Compound, Space group, Method, Remark, Result
BaFe2ZrO6, P4/mmm, PBEsol, doubtful, unit cell volume 106.6 Å³; number of formula units Z 1; volume per atom 10.66 Å³
TaW2ReS8, "P2/m, no. 10", r²SCAN+D3(BJ), -, unit cell volume 218.3 Å³; number of atoms in the cell 12
C28H18N4O8Zn2, "P-1, no. 2", r²SCAN+rVV10, -, cell volume V (60 atoms) 604.8 Å³
niobium iron antimonide half-Heusler, -, WC, -, unit cell volume (12 atoms) 204.4 Å³
Sr2Ca2Sb2Se, "I4/mmm, no. 139", PBEsol, -, cell volume 471.0 Å³; number of atoms in the cell 14
TaNb6Mo2, "C2/m, no. 12", SevenNet-0 (machine-learned potential), -, conventional cell volume (Z = 2) 318.7 Å³
RuRh2CoAl4, "R-3m, no. 166", PBEsol, -, conventional cell volume (hexagonal axes) 304.5 Å³; number of atoms in the cell 24
C5H5N3OS, P21/c, r²SCAN+rVV10, -, volume of the conventional unit cell (Z = 4) 651.0 Å³
HgCd4Se5, "I-4, no. 82", r²SCAN+SOC, -, unit-cell volume 578.0 Å³; number of formula units Z 2
Cs2HgBr, "Cmcm, no. 63", PBEsol, -, volume of the conventional unit cell (Z = 4) 778.1 Å³
TiRh, "Pmma, no. 51", r²SCAN, -, conventional cell volume (Z = 6) 176.6 Å³
TiCd2, "P6/mmm, no. 191", optB86b-vdW, -, cell volume V 57.39 Å³; number of formula units Z 1
α-GeSe, Pnma, rev-vdW-DF2, -, cell volume V 188.8 Å³; number of formula units Z 4
ZrAg2, "I4/mmm, no. 139", HSE06, -, cell volume V 113.6 Å³; number of formula units Z 2; volume per atom 18.93 Å³
Au2Cu2SnBi, "I4mm, no. 107", MACE-MPA-0 (machine-learned potential), -, unit cell volume 238.6 Å³; number of formula units Z 2
Sr4IrPt3, "P-3m1, no. 164", r²SCAN+rVV10, -, unit cell volume 216.6 Å³; number of atoms in the cell 8
MnFe2Co2, Fmm2, SevenNet-0 (machine-learned potential), doubtful: it relaxed to a cell whose proportions differ from the given one's by over 8%, unit cell volume 220.5 Å³; number of atoms in the cell 20
Bi4Se2S, "C2/m, no. 12", GFN1-xTB (tight binding), -, cell volume 371.5 Å³; number of atoms in the cell 14
cubic potassium hexachlororhenate(IV), -, MACE-MPA-0 (machine-learned potential), not the ground state, unit cell volume (36 atoms) 1049 Å³
GeSiSb2As2, "Pbam, no. 55", r²SCAN, -, unit cell volume 667.0 Å³; number of atoms in the cell 24; volume per atom 27.79 Å³
Rb2Li2PbO4, "C2/m, no. 12", MACE-MPA-0 (machine-learned potential), -, conventional cell volume (18 atoms) 273.8 Å³; volume per atom 15.21 Å³
AcTh2, P-3m1, r²SCAN, -, volume of the conventional unit cell 107.2 Å³; number of atoms in the cell 3
C4H6O4, P21/c, rVV10, -, unit cell volume (Z = 2) 254.9 Å³
pyrochlore lanthanum hafnium oxide, -, r²SCAN, -, volume of the unit cell (Z = 8) 1240 Å³
InSO3H, "P-1, no. 2", r²SCAN, -, unit cell volume 152.0 Å³; number of formula units Z 2; volume per atom 12.67 Å³
TaAg, "P4/mmm, no. 123", OFR2, -, volume of the conventional unit cell (Z = 1) 33.89 Å³
B2 NiMn, "Pm-3m, no. 221", rSCAN, -, unit cell volume 24.83 Å³; number of atoms in the cell 2; volume per atom 12.42 Å³
Ni2F7, "Imma, no. 74", r²SCAN+U, -, cell volume 435.2 Å³; number of atoms in the cell 36
V2Rh4GeAs, "P4/mmm, no. 123", PBE, -, conventional cell volume (8 atoms) 112.0 Å³
anti-Ruddlesden-Popper Ba4Bi2O, -, r²SCAN+rVV10, -, volume of the unit cell 516.1 Å³; number of formula units Z 2; volume per atom 36.86 Å³
Ca2ReNi2, "C2/m, no. 12", r²SCAN, -, unit cell volume 189.4 Å³; number of atoms in the cell 10
GaInPAs, "P222_1, no. 17", optB88-vdW, -, cell volume V (8 atoms) 203.9 Å³; volume per atom 25.49 Å³